| formula | space group | theory | result |
|---|---|---|---|
| Ca₈Mn₈ZrSi₇O₃₂ | Cm | harmonic phonons (r2SCAN, with PBEsol+U's Born charges) | upper-to-lower edge frequency ratio of the lowest phonon band gap (r2SCAN, 1 if no gap) 1.02; DFT-r2SCAN zero point energy 73.0 meV/atom; entropy of lattice vibrations at 298 K at the r2SCAN level 1047 J/(mol K); harmonic heat capacity C_V at 298 K (r2SCAN) 1025 J/(mol K) |
| Hf₂IrN₂ | I4/mmm | r2SCAN, harmonic | upper-to-lower edge frequency ratio of the lowest phonon band gap (r2SCAN, 1 if no gap) 1.93; DFT-r2SCAN zero point energy 56.0 meV/atom; entropy of lattice vibrations at 298 K at the r2SCAN level 128.0 J/(mol K) |